## Cd$_4$MnSe$_2$Te$_3$ (space group Imm2)
DFT-LDA results
remark: not the ground state
net magnetic moment: 4.99 μB/formula unit